compound  space group  theory  result
monoclinic Cu<sub>2</sub>Si<sub>2</sub>O<sub>5</sub>  C2  DFT (r2SCAN)  volume of the unit cell 286.7 Å³; number of formula units Z 2
monoclinic CaCo<sub>4</sub>(TeO<sub>3</sub>)<sub>4</sub>Cl<sub>2</sub>  C2/c  r2SCAN+U+rVV10  volume of the unit cell 1428 Å³; number of atoms in the cell 92; volume per atom 15.52 Å³